{"compound": "cubic titanium(IV) carbide", "method": "PET-OMAD-S (machine-learned potential)", "volume of the conventional unit cell (Z = 4) [Å³]": 79.13}
{"compound": "tetragonal Ti₆Ga₂C", "space_group": "P4/mmm", "method": "r2SCAN meta-GGA", "unit cell volume (Z = 1) [Å³]": 136.3}
{"compound": "monoclinic RuSb₇As₂₄Te₄₈", "space_group": "Cm", "method": "r2SCAN+rVV10", "volume of the conventional unit cell (Z = 2) [Å³]": 4936}
{"compound": "tetragonal LiBaSeH", "space_group": "P4/nmm", "method": "r2SCAN meta-GGA", "unit cell volume (Z = 2) [Å³]": 187.3}
{"compound": "rhombohedral Co₂ClF₃", "space_group": "R3̄m", "method": "r2SCAN+U+rVV10", "unit cell volume (hexagonal axes) [Å³]": 546.5, "number of formula units Z": 6, "volume per atom [Å³]": 15.18}
{"compound": "NiSn8", "space_group": "P-62m", "method": "r2SCAN meta-GGA", "unit cell volume [Å³]": 230.0, "number of atoms in the cell": 9}
{"compound": "orthorhombic Ga₂STe₂", "space_group": "Imm2", "method": "DFT (PBEsol)", "volume of the unit cell (Z = 2) [Å³]": 279.0, "volume per atom [Å³]": 27.90}
{"compound": "LaC9", "space_group": "C2/m", "method": "r2SCAN+rVV10", "volume of the conventional unit cell (80 atoms) [Å³]": 879.2}
{"compound": "trigonal Fe₂Pt", "space_group": "P3̄m1", "method": "HSE06 hybrid DFT", "unit cell volume [Å³]": 83.25, "number of atoms in the cell": 6, "volume per atom [Å³]": 13.87}
{"compound": "monoclinic Sr₃RuO₅", "space_group": "C2/c", "method": "HSE06 hybrid DFT", "cell volume V (108 atoms) [Å³]": 1570}
{"compound": "hexagonal ZrMoN₂", "space_group": "P6̄m2", "method": "DFT (PBEsol)", "cell volume V (4 atoms) [Å³]": 43.40}
{"compound": "triclinic Cu₄Ge₂Se₅S", "space_group": "P1", "method": "r2SCAN meta-GGA", "cell volume V [Å³]": 251.6, "number of formula units Z": 1}